| Compound | Space group | Functional | Difference between the minimum direct gap and the fundamental gap in PBEsol-1/2 [eV] |
|---|---|---|---|
| CuAu-ordered InAlAs2 | P-4m2 | PBEsol-1/2 | 0.00 |